Simulation summary

| Formula | Symmetry | Functional | Remark | Magnetic moment [μB/formula unit] |
|---|---|---|---|---|
| Os4YSr2NaSi4 | P4/mmm | r2SCAN meta-GGA | - | 0.00 |
| Ga7NiBi4O18 | P2 | r2SCAN meta-GGA | another spin order may be lower | 0.99 |
| NbOBr2Cl | P-421m | r2SCAN+rVV10 | - | 0.00 |
| GaSI | Pnnm | optB86b-vdW | - | 0.00 |
| Mg2NaRbF6 | R3 | DFT (PBEsol) | - | 0.00 |
| PtLi2Sb | F-43m | r2SCAN+rVV10 | - | 0.00 |
| PdBi16Ge16Te47 | P1 | r2SCAN+rVV10 | - | 0.00 |
| FeCuCsF6 | P1 | r2SCAN+U | - | 0.00 |
| Ir3Sr2O8 | C2/m | r2SCAN meta-GGA | - | 0.00 |
| SnZrO4 | P2/c | r2SCAN+rVV10 | - | 0.00 |
| Eu13Mn4Hg7 | R3m | PBE+U | another spin order may be lower | 81.70 |
| InTl5Sr2 | Amm2 | r2SCAN meta-GGA | - | 0.00 |
| TaLiO2 | P63/mmc | r2SCAN meta-GGA | - | 0.00 |
| Ti2Hf3Si3B | P63/mcm | r2SCAN meta-GGA | the magnetic order is undecided | 0.00 |
| Mo2ZrHfO8 | P2/m | HSE06 hybrid DFT | another spin order may be lower | 4.00 |
| W2BiSe2S2BrCl2 | P1 | r2SCAN meta-GGA | - | 0.00 |
| CdHgMg2Te4 | R3m | r2SCAN+rVV10 | - | 0.00 |
| ZnCoO2 | P1 | HSE06 hybrid DFT | - | 0.00 |
| In4Co3Au | P3m1 | DFT (PBEsol) | another spin order may be lower | 3.94 |
| FeMn2F6 | C2/m | r2SCAN+U | the magnetic order is undecided | 0.00 |
| MnGeTe4 | P2/m | r2SCAN+rVV10 | - | 2.85 |
| NbBiO4 | P32 | r2SCAN meta-GGA | - | 0.00 |
| PdAgLiF5 | C2/c | r2SCAN meta-GGA | - | 0.00 |
| CaMnSe2 | R-3m | optPBE-vdW | not the ground state | 5.0 |